DFT results

CaCoSb₂(101) surface (space group P4/nmm), 7.8 Å thick layer by PBEsol+DMFT => electronic heat capacity coefficient γ 15.020 mJ/(mol K²)
A15 Nb₃Te by PBEsol+DMFT => electronic heat capacity coefficient γ 5.608 mJ/(mol K²)